Calculated properties

formula & space group & system & functional & result \\
\hline
MoN2 & P-6m2 & - & harmonic phonons in HSE06 (as a correction to r2SCAN's) & vibrational contribution to the entropy at T = 298 K at the HSE06 level 29.1 J/(mol K); harmonic vibrational specific heat C$_{v}$ at T = 298 K calculated with HSE06 42.6 J/(mol K); upper edge divided by lower edge of the lowest-frequency gap in the HSE06 phonon spectrum (set to 1 without a gap) 1.29; maximum HSE06 phonon frequency at Γ (no NAC) 1161 cm^-1; largest imaginary phonon frequency (HSE06, given as negative, 0 if none) 0 cm^-1; lowest HSE06 optical phonon frequency at Γ (negative if imaginary) 598 cm^-1 \\
Al$_{4}$Co$_{3}$ & R$\bar{3}$m, #166 & (10$\bar{1}$1)-oriented surface, 6.8 Å thick & PBEsol+DMFT & Sommerfeld coefficient γ 29.176 mJ/(mol K²) \\
VTi$_{3}$CN & Imm2, #44 & - & PBEsol+DMFT & Sommerfeld coefficient γ 10.512 mJ/(mol K²) \\
Sn$_{3}$Pt$_{4}$Sr$_{2}$As & P$\bar{4}$m2, #115 & - & r2SCAN meta-GGA & energy above the ground-state hull 82 meV/atom; E$_{coh}$ 4.72 eV atom⁻¹; N(E$_{F}$) 0.43 per eV per atom; γ$_{band}$ 10.2 mJ/(mol K²); density ρ 10.19 g cm⁻³; formation enthalpy with spin-orbit coupling -0.792 eV atom⁻¹ \\